Simulation summary

According to HSE06 with spin-orbit coupling where it matters, at 300 K, Tl2SnSb2S6 (P-3) has a density of states effective mass of holes calculated with the HSE06 hybrid functional of 6.14 mₑ and an n-type DOS effective mass m_d* at the HSE06 level of 0.39 mₑ.